Calculated properties

| Compound | Symmetry | Theory | Result |
|---|---|---|---|
| RbInAl2Te4 | I422 | r²SCAN+rVV10 | unit cell volume (Z = 2) 508.5 Å³ |
| Tl2SiSe3 | P-1, triclinic | r²SCAN+rVV10 | unit cell volume (12 atoms) 342.5 Å³; volume per atom 28.54 Å³ |
| LiZnAsO4 | Imma | r2SCAN meta-GGA | volume of the unit cell (Z = 4) 287.8 Å³; volume per atom 10.28 Å³ |
| Cd2HgS2Se | P3m1, trigonal | DFT-LDA | unit-cell volume 150.8 Å³; number of formula units Z 1 |
| Cu2SBr | I-42d, tetragonal | r2SCAN meta-GGA | unit cell volume (16 atoms) 320.2 Å³; volume per atom 20.01 Å³ |
| ordered Na0.25Li0.75H | Pmmm, orthorhombic | GGA-PBEsol | volume of the unit cell 76.02 Å³; number of atoms in the cell 8 |
| Cd2SeTe | I-42d | Stillinger-Weber (force field) | unit cell volume 491.1 Å³; number of atoms in the cell 16; volume per atom 30.69 Å³ |
| TiO2 (titanium oxide) | Pna2_1, orthorhombic | DFT-LDA | volume of the unit cell 285.9 Å³; number of formula units Z 4 |
| ScPbIO6 | P312 | MS1 | unit cell volume (Z = 1) 134.4 Å³ |
| Sn4MoO11 (tin molybdenum oxide) | P-1, triclinic | r2SCAN meta-GGA | unit cell volume (Z = 2) 383.4 Å³ |
| Mg2SnSSe2 | I4mm | r2SCAN meta-GGA | conventional cell volume 267.3 Å³; number of atoms in the cell 12; volume per atom 22.27 Å³ |
| B2 VRu | Pm-3m, cubic | HSE06 hybrid DFT | volume of the unit cell 26.18 Å³; number of formula units Z 1 |
| GaAl3PAs3 | Cm | HSE06 hybrid DFT | unit-cell volume (16 atoms) 356.8 Å³ |
| Ca8Co intermetallic | Fm-3m, cubic | HSE06 hybrid DFT | unit cell volume (36 atoms) 1403 Å³ |
| B1 CdO | - | GGA-PBEsol | volume of the unit cell 103.0 Å³; number of formula units Z 4; volume per atom 12.87 Å³ |
| La2BiTh2O3NTe | Pmm2, orthorhombic | HSE06 hybrid DFT | cell volume 220.1 Å³; number of formula units Z 1; volume per atom 22.01 Å³ |